DFT results

HSE (25% exact exchange in Si, 33% in Ge) defect energies with mass action predicts that Si, doped with 10^16.2 cm⁻³ Ga, grown at 450 °C (remark: an upper limit) has a log10(compensating charge concentration [cm^-3]) of 12.

VASP (PBEsol) gives GaSb:Zn (N_Zn = 10^18.16 cm⁻³, T_growth = 425 °C, anion share = 0.7) (remark: an upper limit) a log10(compensating charge concentration [cm^-3]) of 12.